Calculations on wulfenite (lead molybdate) in I41/a with DFT-HSE06 yield a calculated band gap of 4.0 eV.
With r²SCAN+rVV10, we obtain for SnBaSiS4 in P21/m a calculated minimum direct band gap of 2.16 eV and a calculated band gap with SOC of 2.04 eV.
With PBEsol0, we obtain for GaAl3Mg2Te8 in C2 a calculated band gap of 3.1 eV.
With r²SCAN+D3(BJ), we obtain for AgBSe2 in I-42d (remark: doubtful: it includes the strain energy of another functional's geometry) a heat of formation of -0.1 eV atom⁻¹.
With HSE06 + SOC, we obtain for holes in AlGaZnO4 in Imma a Seebeck coefficient at 300 K and a carrier concentration of 1e+18 cm⁻³ of 758 uV/K, a Seebeck coefficient at 300 K and a carrier concentration of 1e+19 cm⁻³ of 560 uV/K, a Seebeck coefficient at 300 K and a carrier concentration of 1e+20 cm⁻³ of 366 uV/K and a Seebeck coefficient at 300 K and a carrier concentration of 1e+21 cm⁻³ of 192 uV/K.
With r²SCAN+rVV10, we obtain for triamminetrichlororhodium(III) in P21/m a pressure derivative of the band gap of -29.8 meV/GPa, a calculated slope of Eg versus the natural logarithm of volume of 0.49 eV, a calculated hydrostatic deformation potential of the lowest direct gap (dE/d ln V) of 0.23 eV and a K of 16.5 GPa.
Calculations on ZnCuKS2 in Cmme with DFT-r2SCAN yield an electric field gradient Vzz at S of 2.00 ×10²¹ V/m², an asymmetry parameter of the electric field gradient at S of 0.18, an absolute value of the nuclear quadrupole coupling constant of sulfur of 3.36 MHz and a frequency of the uppermost S NQR line of 1.69 MHz.
With DFT-r2SCAN, we obtain for MoZnBa2O6 in Fm-3m a shear modulus μ of 62.9 GPa, an E-modulus of 164 GPa, a Poisson's ratio ν of 0.31, a ρ of 6.62 g/cc, a K of 141 GPa and a universal elastic anisotropy index of 0.94.
With DFT-r2SCAN, we obtain for AlCu6Hf in Pmm2 a R at λ = 450 nm of 53 %, a R at λ = 550 nm of 55 %, a R at λ = 633 nm of 58 % and a R at λ = 650 nm of 59 %.
With r²SCAN+rVV10, we obtain for Cs2SbAs2 in Fmmm an As 4s orbital occupancy per atom of 1.7, a barycentre of the filled part of the As 4s band referenced to the valence band edge Ev of -10.78 eV, an As 4p orbital occupancy per atom of 3.8 and a barycentre of the filled part of the As 4p band referenced to the valence band edge Ev of -2.72 eV.
Calculations on Ho incorporated on the Na sublattice in K3NaTh2O6 in C2/c, #15 (in the growth environment that most promotes this defect) with r²SCAN with HSE06 band edges (remark: further charges may be stable) yield a formation energy at the VBM for charge state +2 of -5.30 eV and a formation energy at the VBM for charge state +1 of -0.95 eV.
Calculations on InAu2Pd in P4/mmm with r²SCAN-L yield a density of states within about 0.2 eV of the Fermi energy of 0.418 states/eV per atom and a Fermi-surface average of vF of 7.231 10⁵ m/s.
With PET-OMat-S (machine-learned potential), we obtain for Hg4CdSTe4 in Imm2 a minimum optical phonon frequency ω_min at the Γ point (imaginary modes negative) of 17.22 1/cm, a mean phonon thermal conductivity κph at a temperature of 300 K of 0.666 W/m·K and an average lattice thermal conductivity of the isotopically pure crystal at 300 K of 0.667 W/m·K.
With DFT-r2SCAN, we obtain for a neutral Cu vacancy in θ-CuGa2 in P4/mmm (Cu-rich) an energy of formation of 0.5 eV.
Calculations on Tc5Ge2As2 in C2/m with DFT-PBEsol yield a heat of formation of -0.2 eV atom⁻¹.
Calculations on SnBiPS6 in R3 (-1.5% biaxial strain in the (0001) plane) with r²SCAN+D3(BJ) yield an E_strain of 4.059 meV/atom and a mean in-plane stress σ∥ (positive = tensile) of -1.960 GPa.
With M06-HF, we obtain for NiScAs in F-43m (on the lattice of ScPdAs) a total magnetic moment per atom of 0.0 μB per atom.
Calculations on Zn6CuMn in P4/mmm (+2% biaxial strain in the (001) plane) with PBEsol+SOC yield a calculated band gap of 0.0 eV.
With DD-RSH-CAM, we obtain for Ca2Ba2SiGeO8 in Pm a calculated direct gap Eg,dir of 7.812 eV.
With r²SCAN with HSE06 band edges, we obtain for the O_F defect in SrSF in Cmce (in the growth that favours it most) (remark: further charges may be stable) a formation energy at the VBM for charge state -1 of 1.34 eV.
Calculations on Se2S in C2 (at 300 K) with r²SCAN+rVV10 yield a κL ∥ a (within one 100 nm grain) of 0.78 W/m·K, a lattice thermal conductivity along the b axis within a single 100 nm grain of 0.60 W/m·K and a lattice thermal conductivity along the c axis within a single 100 nm grain of 3.1 W/m·K.
Calculations on PtCo2Fe in I-4m2 with r²SCAN + SOC yield a local orbital moment on Pt for spin quantisation along the c axis of 0.085 Bohr magnetons.
Calculations on molybdenum trioxide in Cmcm with DFT-r2SCAN yield a b-axis hole effective mass of 1.6 mₑ, an effective mass of holes in the a direction of 1.7 mₑ and a hole effective mass along the c axis of 1.9 mₑ.
With DFT-r2SCAN, we obtain for FeSi4As4 in P1 an E(VB) − E(VB−1) of 0.04 eV.